We ran DFT (r2SCAN) on Cr at infinite dilution in hexagonal UAu<sub>2</sub> (#191) (remark: it replaces Au) and found that its solute moment is 3.7 μB.